With r²SCAN+U, we obtain for LaMgCrSnO6 (space group Pc) an average Bader charge of La of 2.14 e, an average Bader charge of Mg of 1.77 e, an average Bader charge of Cr of 1.88 e, an average Bader charge of Sn of 2.53 e and an average Bader charge of O of -1.39 e. With r2SCAN meta-GGA, we obtain for UMoC2 (space group Pnma) an average Bader charge of U of 1.90 e, an average Bader charge of Mo of 1.23 e and an average Bader charge of C of -1.56 e. Calculations on TaCoCuGa (space group F-43m) with r2SCAN meta-GGA yield an average Bader charge of Ta of 1.12 e, an average Bader charge of Co of -0.76 e, an average Bader charge of Cu of -0.38 e and an average Bader charge of Ga of 0.02 e. Calculations on Pt12AgGa3 (space group P4/mmm) with r2SCAN meta-GGA yield an average Bader charge of Pt of -0.28 e, an average Bader charge of Ag of 0.33 e and an average Bader charge of Ga of 1.02 e.